Calculated properties

Q: What does PBEsol give for trigonal Ag1 Br6 Rb1 Si1 (space group P312, No. 149)?
A: The density ρ is 3.827 g/cm3, the average nearest-neighbor distance is 2.568 Å, the unit-cell edge length a is 6.890 Å, the unit-cell parameter c is 7.398 Å and the average distance from the Br site to the atoms in its nearest-neighbour shell is 2.413 Å.

Task: estimate the derived from AMSET without the carriers' screening of phonons (r2SCAN's bands fitted to HSE06's, with spin-orbit coupling), and from the phonons' Boltzmann equation (r2SCAN) result for orthorhombic ordered Mg0.5Zn0.5O (space group Pna2_1, No. 33) (temperature: 300).
Answer: figure of merit zT at 900 K and optimal electron doping, with κl scaled from its 300 K value 0.030